r²SCAN+rVV10 run on tetragonal GaNaTe2 in I4/mcm finished: electrons' distance to the next band at their edge = 3.05 eV, holes' least distance to the next band, among the states near their edge = 0.21 eV, hole mass in the lightest direction = 0.42 mₑ, hole mass in the heaviest direction = 1.05 mₑ, distance from the holes' edge to the other spin's = 0.00 eV, holes' distance to the next band at their edge = 0.49 eV
r²SCAN+rVV10 run on BaBiO2Cl in Cmcm finished: electrons' distance to the next band at their edge = 0.82 eV, holes' least distance to the next band, among the states near their edge = 0.39 eV, hole mass in the lightest direction = 1.33 mₑ, hole mass in the heaviest direction = 29.63 mₑ, distance from the holes' edge to the other spin's = 0.00 eV, holes' distance to the next band at their edge = 0.46 eV